DFT results

[r2SCAN + spin-orbit coupling] Mg2CoRh5B2 (P4/mbm): net spin magnetization = 0.29 T
[r2SCAN + spin-orbit coupling] Fe2Ni8Cu (C2/m, monoclinic): net spin magnetization = 1.11 T
[r2SCAN + spin-orbit coupling] FeNi (Pmmn, orthorhombic): net spin magnetization = 1.82 T; vs expt.: FeNi (Fm-3m): saturation magnetisation = 1.6 T (300 K, saturation flux density, quasi-static)
[r2SCAN + spin-orbit coupling] Ni5Pt2Ga2 (C2/m): net spin magnetization = 0.22 T
[r2SCAN + spin-orbit coupling] AgMnTe4 (C2/m): net spin magnetization = 0.26 T
[r2SCAN + spin-orbit coupling] ZrV2 (P63/mmc, hexagonal): net spin magnetization = 0.23 T
[r2SCAN + spin-orbit coupling] ScRu4ZnGa2 (P4/mmm): net spin magnetization = 0.19 T
[r2SCAN + spin-orbit coupling] Mn2GaCr3O8 (R-3m, rhombohedral): net spin magnetization = 0.08 T